Computed values

rhombohedral RbICl2 (space group #166) by r2SCAN+rVV10 -> total spin moment 0.00 μB per formula unit
kesterite Cu2ZnGeS4 (space group #82) by HSE06+D3 -> total spin moment 0.00 μB per formula unit
infinite-layer CaFeO2 (space group #123) by RPBE (remark: other calculations of this phase find no net moment) -> total spin moment 3.21 μB per formula unit
orthorhombic Sc8GaAl2 (space group #71) by DFT (r2SCAN) -> total spin moment 0.00 μB per formula unit
triclinic LiCuP3O9 (space group #2) by r2SCAN+U -> total spin moment 1.00 μB per formula unit
tetragonal NaInTe2 (space group #140) by hybrid DFT (HSE06) -> total spin moment 0.00 μB per formula unit
rhombohedral Ag3Co3Al (space group #160) by DFT (PBEsol) (remark: another spin order may be lower) -> total spin moment 3.47 μB per formula unit
Cu5FeRh6O13 (space group P-6m2) by r2SCAN+U (remark: the magnetic order is undecided) -> total spin moment 0.00 μB per formula unit
hexagonal Fe2SeTe (space group #187) by WC (remark: another spin order may be lower) -> total spin moment 5.05 μB per formula unit
orthorhombic Ca2WO5 (space group #62) by r2SCAN+rVV10 -> total spin moment 0.00 μB per formula unit
orthorhombic KNp2Se6 (space group #71) by PBEsol+SOC (remark: another spin order may be lower) -> total spin moment 5.41 μB per formula unit
monoclinic RuV2NbO8 (space group #8) by DFT (PBE) (remark: another spin order may be lower) -> total spin moment 1.02 μB per formula unit
cubic BaSrCrSnO6 (space group #216) by LDA+U -> total spin moment 2.04 μB per formula unit
orthorhombic La2Ni2O3N (space group #69) by r2SCAN+rVV10 (remark: another spin order may be lower) -> total spin moment 1.36 μB per formula unit
cubic CaFe4Sb12 (space group #204) by B3LYP (remark: in its own antiferromagnetic order) -> total spin moment 0.00 μB per formula unit
hexagonal Sc5Pt3 (space group #193) by DFT (r2SCAN) -> total spin moment 0.00 μB per formula unit
SbAsTe3 (space group P31) by r2SCAN+rVV10 -> total spin moment 0.00 μB per formula unit
tetragonal NaCeF4 (space group #141) by r2SCAN+U -> total spin moment 1.00 μB per formula unit
rhombohedral SrHf(BO3)2 (space group #148) by DFT (r2SCAN) -> total spin moment 0.00 μB per formula unit
YZr2B6 (space group P6/mmm) by DFT (r2SCAN) -> total spin moment 0.00 μB per formula unit
Cs3YF6 (space group R-3) by DFT (r2SCAN) -> total spin moment 0.00 μB per formula unit
orthorhombic Sr2MgRhO5 (space group #36) by DFT (r2SCAN) -> total spin moment 1.00 μB per formula unit
LiLa3S4 (space group Pm-3m) by r2SCAN+rVV10 -> total spin moment 0.00 μB per formula unit
triclinic RbMnCr2O8 (space group #2) by r2SCAN+U -> total spin moment 0.00 μB per formula unit
rhombohedral Rb2RhTe3O12 (space group #166) by DFT (r2SCAN) -> total spin moment 0.00 μB per formula unit
tetragonal CoPtNi3 (space group #107) by hybrid DFT (HSE06) (remark: another spin order may be lower) -> total spin moment 5.04 μB per formula unit
orthorhombic CdCoF4 (space group #65) by DFT (PBEsol) (remark: another spin order may be lower) -> total spin moment 3.0 μB per formula unit
CsAu2Sb (space group R-3m) by DFT (r2SCAN) -> total spin moment 0.00 μB per formula unit
orthorhombic Pb2TiO4 (space group #44) by vdW-DF-cx -> total spin moment 0.00 μB per formula unit
CsBeAlP2 (space group I-4m2) by DFT (r2SCAN) -> total spin moment 0.00 μB per formula unit
(C16H17ONTe)(C16H17O2N) (space group P1) by r2SCAN+D4 -> total spin moment 0.00 μB per formula unit
La2MnZnAs2O2 (space group P-4m2) by DFT (r2SCAN) -> total spin moment 0.00 μB per formula unit